First-principles data

crystal & symmetry & functional & isochoric specific heat at 298 K [J/(g K)] \\
\hline
ordered In$_{0.5}$Al$_{0.5}$F$_3$ & No. 148 & DFT (r2SCAN) & 0.619 \\
RbTbCdTe$_3$ (rubidium terbium cadmium telluride) & No. 63 & r2SCAN+rVV10 & 0.199 \\
Na4Zr2Si3O12 & R-3c & DFT (r2SCAN) & 0.691 \\
Y$_3$FeO$_6$ (yttrium iron oxide) & No. 36 & r2SCAN+U & 0.472 \\